Calculated properties

compound; symmetry; method; r2SCAN electronic dielectric constant
ZnBeAlPN4; Pc; r²SCAN; 4.55
1T-GeS2; P-3m1; r²SCAN; 8.28
Mo2Ba3O9; No. 167; r²SCAN; 4.19